Computed values

r2SCAN gives cubic Ag3Pb4F12 (Im-3) a volume of the unit cell (38 atoms) of 733.0 Å³.

PET-OMAD-S (machine-learned potential) predicts that NiAs-type PtBi has a unit cell volume (4 atoms) of 90.34 Å³.